Computed values

r2SCAN meta-GGA predicts that Ti3In in Pm-3m has a calculated energy band gap of 0.00 eV.

HSE06 hybrid DFT predicts that C10H18Cl2N2O4Zn in C2/c has a calculated energy band gap of 6.74 eV.